r2SCAN meta-GGA predicts that Ba$_2$TiGe$_2$O$_8$ (barium titanium germanate) (P4bm) (remark: signs depend on the cell's orientation) has a Pockels coefficient (r51) of 6.03 pm/V, a Pockels coefficient (r13) of 2.82 pm/V and a Pockels coefficient (r33) of -0.79 pm/V.